DFT results

When C₂HgN₂Te₂ [P2₁/c] is calculated with BEEF-vdW, the unit cell volume (14 atoms) is 421.9 Å³. When GeTe3 [P4/mmm] is calculated with MS-PBEl, the unit cell volume (4 atoms) is 117.5 Å³ and the volume per atom is 29.38 Å³. When Zr₂Ti₂C₃ [C2/m] is calculated with r²SCAN, the unit cell volume is 187.6 Å³ and the number of formula units Z is 2. We ran r2SCAN+rVV10 on Bi₄O₇ [P2₁2₁2₁] and found that its unit cell volume is 668.4 Å³ and its number of atoms in the cell is 44. We ran r2SCAN+rVV10 on LiZn₃InS₅ [P1] and found that its unit cell volume (10 atoms) is 204.6 Å³. When BaPbSi₃O₉ [P6̄c2] is calculated with r²SCAN, the unit cell volume (Z = 2) is 406.8 Å³. When MnGaS₂I [P2/m] is calculated with PET-OMat-S (machine-learned potential), the unit cell volume is 126.2 Å³ and the number of atoms in the cell is 5. When face-centered cubic Re is calculated with PBEsol, the unit cell volume is 58.43 Å³ and the number of atoms in the cell is 4. When ThCr2Si2-type PrNi2As2 [I4/mmm] is calculated with r²SCAN, the unit cell volume (Z = 2) is 168.7 Å³ and the volume per atom is 16.87 Å³. We ran PET-OMat-S (machine-learned potential) on Na3As-type Na₃Sb and found that its unit cell volume is 239.3 Å³ and its number of atoms in the cell is 8. We ran PBEsol on TaN [P63/mmc] and found that its unit cell volume (4 atoms) is 42.47 Å³. When GaSb₃S₃Te₃ [Pm] is calculated with r2SCAN+D3(BJ), the unit cell volume (Z = 1) is 274.8 Å³. When La₄Al₂O [I4/mmm] is calculated with r2SCAN+D3(BJ), the unit cell volume (14 atoms) is 397.5 Å³. We ran MACE-MPA-0 (machine-learned potential) on Ir5Pd [P-3m1] and found that its unit cell volume is 86.84 Å³, its number of atoms in the cell is 6 and its volume per atom is 14.47 Å³. We ran r²SCAN on BaSiO₂(OH)₂ [Fdd2] and found that its unit cell volume is 784.6 Å³ and its number of atoms in the cell is 64. When spinel LiCr₂O₄ is calculated with PET-OMat-S (machine-learned potential), the unit cell volume (Z = 8) is 585.0 Å³ and the volume per atom is 10.45 Å³. We ran r2SCAN+rVV10 on LaBiOSe₂ [P3̄m1] and found that its unit cell volume is 251.1 Å³, its number of formula units Z is 2 and its volume per atom is 25.11 Å³. We ran rev-vdW-DF2 on Pt₂Ta₂SSe₇ [P3m1] and found that its unit cell volume is 262.2 Å³ and its number of formula units Z is 1. When Ba₂YbTaO₆ [Fm3̄m] is calculated with PBE+D3, the unit cell volume (40 atoms) is 596.0 Å³ and the volume per atom is 14.90 Å³. We ran r²SCAN on Li6SbAs [P4/mmm] and found that its unit cell volume is 126.2 Å³ and its number of atoms in the cell is 8. When WC-type NbN [P-6m2] is calculated with PET-OMAD-S (machine-learned potential), the unit cell volume (Z = 1) is 21.34 Å³. We ran PBEsol on Y₂CuZn₄Ga₃ [P4̄m2] and found that its unit cell volume is 171.8 Å³ and its number of atoms in the cell is 10. When Mn₄CoGe [Cmmm] is calculated with HSE06 (remark: doubtful), the unit cell volume is 188.9 Å³ and the number of formula units Z is 2. When TlSb [C2/m] is calculated with r2SCAN+rVV10, the unit cell volume is 252.0 Å³, the number of atoms in the cell is 8 and the volume per atom is 31.50 Å³.